Simulation summary

r2SCAN predicts that UPbBa2O6 in #225 has a unit-cell volume of 719.8 Å³ and a number of formula units Z of 4.

PBEsol gives TaMgLi3O5 in #2 a unit-cell volume (Z = 2) of 185.8 Å³.

rigid-ion Morse (force field) predicts that ZnMgO2 in #156 has a unit-cell volume of 94.76 Å³, a number of atoms in the cell of 8 and a volume per atom of 11.84 Å³.

r2SCAN predicts that WTa3H4 in #10 has a unit-cell volume of 79.52 Å³, a number of atoms in the cell of 8 and a volume per atom of 9.940 Å³.

SevenNet-0 (machine-learned potential) predicts that double perovskite AgCs2AsCl6 has a unit-cell volume (40 atoms) of 1194 Å³.

r2SCAN gives Co8W in #139 a unit-cell volume (Z = 2) of 203.3 Å³.

optB88-vdW gives Heusler AlCu2Ti a unit-cell volume of 217.7 Å³ and a number of formula units Z of 4.

SevenNet-0 (machine-learned potential) predicts that Zr3Sr5Si8 in #5 has a unit-cell volume (Z = 2) of 764.4 Å³.

PBE predicts that GaYO3 in #140 has a unit-cell volume of 225.6 Å³, a number of formula units Z of 4 and a volume per atom of 11.28 Å³.

MACE-MPA-0 (machine-learned potential) gives Ga3AlIn2N6 in P31m a unit-cell volume of 153.4 Å³ and a number of formula units Z of 1.

r²SCAN+rVV10 predicts that C12H12O4 in P-1 has a unit-cell volume (Z = 2) of 494.5 Å³.

OFR2 predicts that MgPt5 in #123 has a unit-cell volume (Z = 1) of 90.80 Å³.

r2SCAN gives CaRhBi2 in P4/nmm a unit-cell volume of 205.4 Å³ and a number of atoms in the cell of 8.

OFR2 gives Ag2CdMg in #225 a unit-cell volume of 285.7 Å³, a number of atoms in the cell of 16 and a volume per atom of 17.86 Å³.

r2SCAN predicts that BaTi2InO6 in Cm has a unit-cell volume (Z = 2) of 316.1 Å³.

r2SCAN gives InK4Br5 in #87 a unit-cell volume (20 atoms) of 723.7 Å³.